Simulation summary

[r²SCAN+rVV10 shifted to the HSE06 gap] Rb2GeSe3 [C2/m]: refractive index in the long-wavelength limit = 2.08, electronic dielectric constant = 4.34, index of refraction at 589 nm = 2.20, static electronic birefringence = 0.118, double refraction for 589 nm light = 0.131, threshold energy for direct absorption of 1 per micrometer = 2.82 eV